| crystal | symmetry | method | result |
|---|---|---|---|
| Mg3PdO8B2 | C2/m | r2SCAN | rms displacement at 298 K (B, a) 0.065 Å; rms displacement at 298 K (B, b) 0.070 Å; rms displacement at 298 K (B, c) 0.061 Å; rms displacement at 298 K (O, a) 0.069 Å; rms displacement at 298 K (O, b) 0.079 Å; rms displacement at 298 K (O, c) 0.065 Å |
| Al2InSb3 | Cc | r2SCAN+rVV10 | rms displacement at 298 K (Sb, a) 0.104 Å; rms displacement at 298 K (Sb, b) 0.104 Å; rms displacement at 298 K (Sb, c) 0.107 Å |